{"formula": "Ni₄AlAs₃", "sg": "P-6m2", "xc": "PET-MAD-S 1.6 (machine-learned potential)", "volume of the conventional unit cell (Z = 1) [Å³]": 111.1}
{"formula": "HfTiNb2C4", "sg": "P2/m", "xc": "DFT (r2SCAN)", "unit cell volume [Å³]": 90.32, "number of formula units Z": 1}
{"formula": "C₂H₆MgO₆ (magnesium formate dihydrate)", "sg": "Pbca", "xc": "r2SCAN+rVV10", "unit-cell volume (Z = 4) [Å³]": 519.0}
{"formula": "CaZnCl₄", "sg": "P2/m", "xc": "PBE+D3(BJ)", "volume of the conventional unit cell [Å³]": 145.9, "number of atoms in the cell": 6, "volume per atom [Å³]": 24.32}
{"formula": "Fe8GaN4", "sg": "I4/m", "xc": "DFT (r2SCAN)", "unit cell volume (Z = 2) [Å³]": 254.8}
{"formula": "CuAgO₂", "sg": "Pmna", "xc": "rev-vdW-DF2+U", "cell volume (Z = 2) [Å³]": 99.84}
{"formula": "Pd2Hg3", "sg": "P4/nmm", "xc": "r2SCAN+rVV10", "cell volume V (Z = 2) [Å³]": 198.4}
{"formula": "CsRbCd₂Br₆", "sg": "Fm-3m", "xc": "AM05", "unit cell volume [Å³]": 1367, "number of atoms in the cell": 40}
{"formula": "TiNbAlC", "sg": "P63mc", "xc": "DFT (PBEsol)", "unit cell volume (8 atoms) [Å³]": 111.3}
{"formula": "Mn2RhPt", "sg": "Pmmm", "xc": "DFT (r2SCAN)", "unit cell volume (4 atoms) [Å³]": 56.76}
{"formula": "Ti₂TaNbSi₈", "sg": "Pm", "xc": "PET-OMat-S (machine-learned potential)", "conventional cell volume [Å³]": 176.7, "number of atoms in the cell": 12, "volume per atom [Å³]": 14.72}
{"formula": "Ga₄AlN₃Sb₂", "sg": "R3m", "xc": "PET-MAD-S 1.6 (machine-learned potential)", "unit cell volume (hexagonal axes) [Å³]": 505.6, "number of formula units Z": 3}
{"formula": "Na6SnSb", "sg": "P3m1", "xc": "DFT (r2SCAN)", "cell volume (24 atoms) [Å³]": 721.2}
{"formula": "HfRuTiN₃", "sg": "P3m1", "xc": "DFT (PBE)", "unit-cell volume [Å³]": 62.33, "number of atoms in the cell": 6, "volume per atom [Å³]": 10.39}
{"formula": "CaBi7V8O32", "sg": "P1", "xc": "DFT (r2SCAN)", "conventional cell volume [Å³]": 1267, "number of atoms in the cell": 96}
{"formula": "Ba₂ZrSnO₆", "sg": "P4/mmm", "xc": "DFT (PBEsol)", "volume of the conventional unit cell [Å³]": 143.3, "number of atoms in the cell": 10}
{"formula": "ZrSi₂ (zirconium disilicide)", "sg": "Cmcm", "xc": "DFT (PBE)", "cell volume V [Å³]": 201.6, "number of atoms in the cell": 12}
{"formula": "HfPtGa", "sg": "P-6m2", "xc": "MS2", "unit cell volume [Å³]": 49.44, "number of formula units Z": 1}
{"formula": "BaSr2As2", "sg": "P-3m1", "xc": "DFT (r2SCAN)", "cell volume V [Å³]": 182.6, "number of atoms in the cell": 5, "volume per atom [Å³]": 36.51}
{"formula": "rutile magnesium fluoride", "xc": "DFT (r2SCAN)", "unit-cell volume [Å³]": 65.07, "number of atoms in the cell": 6, "volume per atom [Å³]": 10.85}
{"formula": "WZrSiGe₃", "sg": "C2", "xc": "PET-OMat-S (machine-learned potential)", "unit cell volume [Å³]": 196.2, "number of formula units Z": 2}
{"formula": "ScAuGe", "sg": "P6₃mc", "xc": "MACE-MPA-0 (machine-learned potential)", "volume of the conventional unit cell (Z = 2) [Å³]": 113.2, "volume per atom [Å³]": 18.86}
{"formula": "Cd₄Zn₂Se₃Te₃", "sg": "Cm", "xc": "PET-OMAD-S+D3(BJ) (machine-learned potential)", "unit cell volume [Å³]": 672.0, "number of atoms in the cell": 24}
{"formula": "Li₂BaMn₄N₄", "sg": "I4/mmm", "xc": "DFT (r2SCAN)", "cell volume V (Z = 2) [Å³]": 267.5}